Computed values

InAsS4 in I-4, tetragonal by r²SCAN+rVV10 → largest principal value of the r2SCAN BTE lattice thermal conductivity tensor at 300 K 3.37 W/(m K)